DFT results

AlFeO4Zn (No. 74) was studied in r²SCAN+U, where its mean on site force constant (Zn) equals 173 N/m, its mean on site force constant (Fe) equals 287 N/m, its mean on site force constant (Al) equals 291 N/m and its mean on site force constant (O) equals 237 N/m.
Within r²SCAN, Ba2NF (R-3m) is found to have a mean on site force constant (Ba) of 78 N/m, a mean on site force constant (N) of 59 N/m and a mean on site force constant (F) of 24 N/m.